Calculated properties

r²SCAN+U+rVV10 predicts that TlVCl3 (P6_3/mmc, hexagonal) has a largest spin moment within a sphere of 2.42 μB and a best other order less best altermagnet of -0.7 meV per magnetic atom.